Computed values

Calculations on GdPdBi [F-43m, cubic] with r2SCAN+rVV10 yield a unit cell volume (12 atoms) of 300.0 Å³.